DFT results

Calculations on tetragonal CdPd3PtZn in I4/mmm with HSEsol yield a volume of the conventional unit cell of 357.1 Å³ and a number of atoms in the cell of 24.